Calculated properties

formula & symmetry & functional & volume per atom [Å3/atom] \\
\hline
tetragonal Li$_{2}$MnSiS$_{4}$ & I$\bar{4}$, no. 82 & DFT-r2SCAN & 20.0 \\